CeRu₂Si₂ (I4/mmm) by r2SCAN0 => cell volume V (10 atoms) 173.4 Å³, volume per atom 17.34 Å³
YbPO₄ (I4₁/amd) by r2SCAN+rVV10 => cell volume V 275.3 Å³, number of formula units Z 4
PtCuGa₂ (I-4m2) by PET-OMat-S (machine-learned potential) => unit-cell volume (Z = 2) 116.6 Å³, volume per atom 14.58 Å³
NaBa₂Lu₅O₁₀ (P2₁/c) by DFT-HSE06 => volume of the conventional unit cell 528.1 Å³, number of atoms in the cell 36